Crystal & Symmetry & Case & Theory & Computed VBM–CBM gap [eV] \\
\hline
orthorhombic La₂Pd₄Al₃ & Cmce, #64 & - & DFT (r2SCAN) & 0.00 \\
Bi2AsP5S12 & Pm & - & MS1 & 0.66 \\
AgAsSe & Pnma & on the lattice of AgSbSe & hybrid DFT (HSE06) & 0.00 \\
tetragonal PdAu₆Ga & I4/mmm, #139 & - & hybrid DFT (HSE06) & 0.00 \\